YCu2Si2 (I4/mmm, No. 139), (101) face, terminated by a half layer of Y, with Cu beneath
functional: r2SCAN
half the trace of the surface stress tensor (tensile positive): 0.7 N/m

BiRhO3 (Pnma), (100) surface, ending in 2 O over Bi
functional: r2SCAN
half the trace of the surface stress tensor (tensile positive): 1.5 N/m